D022 VPt<sub>3</sub>, at 600 kelvin | r2SCAN meta-GGA | cubic forces at classical thermal displacements percent of harmonic 22 | four phonon percent of heat carrying phonons scattering 14 | tunnelling percent of conductivity 5
Ca<sub>2</sub>SnSe<sub>3</sub> (P-3m1), at 300 kelvin | r²SCAN+rVV10 | cubic forces at classical thermal displacements percent of harmonic 20 | four phonon percent of heat carrying phonons scattering 16 | tunnelling percent of conductivity 13
Sr<sub>3</sub>Ge<sub>2</sub>B<sub>6</sub>O<sub>16</sub> (P-1), at 600 kelvin | r2SCAN meta-GGA | cubic forces at classical thermal displacements percent of harmonic 18 | four phonon percent of heat carrying phonons scattering 17 | tunnelling percent of conductivity 31
CuGePS (R3m), at 600 kelvin | r2SCAN meta-GGA | cubic forces at classical thermal displacements percent of harmonic 24 | four phonon percent of heat carrying phonons scattering 21 | tunnelling percent of conductivity 1
BiRhTiO<sub>6</sub> (P312), at 300 kelvin | r2SCAN meta-GGA | cubic forces at classical thermal displacements percent of harmonic 16 | four phonon percent of heat carrying phonons scattering 6 | tunnelling percent of conductivity 5
ScZrMoO6 (P42nm), at 600 K | r²SCAN+U | cubic forces at classical thermal displacements percent of harmonic 21 | four phonon percent of heat carrying phonons scattering 17 | tunnelling percent of conductivity 32
BaCrAsO<sub>6</sub> (P312), at 300 kelvin | r²SCAN+U | cubic forces at classical thermal displacements percent of harmonic 13 | four phonon percent of heat carrying phonons scattering 6 | tunnelling percent of conductivity 6
Zr2RuPdSb2 (I-42d), at 300 K | r2SCAN meta-GGA | cubic forces at classical thermal displacements percent of harmonic 13 | four phonon percent of heat carrying phonons scattering 4 | tunnelling percent of conductivity 3
Ba<sub>3</sub>Cr<sub>2</sub>S<sub>6</sub> (R-3c), at 300 kelvin | r2SCAN meta-GGA | cubic forces at classical thermal displacements percent of harmonic 18 | four phonon percent of heat carrying phonons scattering 4 | tunnelling percent of conductivity 11
Rb2MnP2S6 (P21/c), at 300 K | r²SCAN+rVV10 | cubic forces at classical thermal displacements percent of harmonic 18 | four phonon percent of heat carrying phonons scattering 22 | tunnelling percent of conductivity 26
Ca<sub>3</sub>CuIrO<sub>6</sub> (C2/c), at 600 kelvin | r2SCAN meta-GGA | cubic forces at classical thermal displacements percent of harmonic 23 | four phonon percent of heat carrying phonons scattering 16 | tunnelling percent of conductivity 38
BaZnO<sub>2</sub> (Cmcm), at 300 kelvin | r2SCAN meta-GGA | cubic forces at classical thermal displacements percent of harmonic 21 | four phonon percent of heat carrying phonons scattering 10 | tunnelling percent of conductivity 4
Tb<sub>2</sub>Te<sub>4</sub>O<sub>11</sub> (C2/c), at 300 kelvin | r2SCAN meta-GGA | cubic forces at classical thermal displacements percent of harmonic 15 | four phonon percent of heat carrying phonons scattering 9 | tunnelling percent of conductivity 17
GdGaGe<sub>2</sub>O<sub>7</sub> (P2<sub>1</sub>/c), at 600 kelvin | r2SCAN meta-GGA | cubic forces at classical thermal displacements percent of harmonic 20 | four phonon percent of heat carrying phonons scattering 10 | tunnelling percent of conductivity 28
Ba<sub>5</sub>CaTe<sub>6</sub> (C2/m), at 600 kelvin | r²SCAN+rVV10 | cubic forces at classical thermal displacements percent of harmonic 29 | four phonon percent of heat carrying phonons scattering 17 | tunnelling percent of conductivity 16
Sr<sub>2</sub>HfO<sub>4</sub> (P4<sub>2</sub>/ncm), at 300 kelvin | r2SCAN meta-GGA | cubic forces at classical thermal displacements percent of harmonic 15 | four phonon percent of heat carrying phonons scattering 11 | tunnelling percent of conductivity 28